Simulation summary

| Formula | Space group | Theory | Magnetization M [μB per atom] |
|---|---|---|---|
| tetragonal Tl4InO2Br3 | #115 | r2SCAN+rVV10 | 0.0 |